Mn2FeSbO6 [P21/c] by r2SCAN+U (remark: without scattering by spins) → lattice thermal conductivity along the a axis at 300 K from the Boltzmann transport equation with r2SCAN+U 3.08 W/m-K, b-axis lattice thermal conductivity κl at T = 300 K from Boltzmann transport theory at the r²SCAN+U level 3.37 W/m-K, κph ∥ c (300 K, BTE, r2SCAN with Hubbard U) 3.30 W/m-K, maximum directional κL at 300 K from the r2SCAN+U phonon Boltzmann transport equation 3.37 W/m-K, directionally averaged isotopically pure lattice thermal conductivity κ_lat at 300 K from the Boltzmann transport equation with r²SCAN+U 3.27 W/m-K
Mo2WO6 [Pbcn] by r2SCAN+U (remark: without scattering by spins) → lattice thermal conductivity along the a axis at 300 K from the Boltzmann transport equation with r2SCAN+U 19.33 W/m-K, b-axis lattice thermal conductivity κl at T = 300 K from Boltzmann transport theory at the r²SCAN+U level 14.02 W/m-K, κph ∥ c (300 K, BTE, r2SCAN with Hubbard U) 20.68 W/m-K, maximum directional κL at 300 K from the r2SCAN+U phonon Boltzmann transport equation 20.68 W/m-K, directionally averaged isotopically pure lattice thermal conductivity κ_lat at 300 K from the Boltzmann transport equation with r²SCAN+U 18.49 W/m-K
Hg2NiTeO6 [R-3] by r2SCAN+U (remark: without scattering by spins) → lattice thermal conductivity along the a axis at 300 K from the Boltzmann transport equation with r2SCAN+U 3.22 W/m-K, b-axis lattice thermal conductivity κl at T = 300 K from Boltzmann transport theory at the r²SCAN+U level 3.22 W/m-K, κph ∥ c (300 K, BTE, r2SCAN with Hubbard U) 2.94 W/m-K, maximum directional κL at 300 K from the r2SCAN+U phonon Boltzmann transport equation 3.22 W/m-K, directionally averaged isotopically pure lattice thermal conductivity κ_lat at 300 K from the Boltzmann transport equation with r²SCAN+U 3.15 W/m-K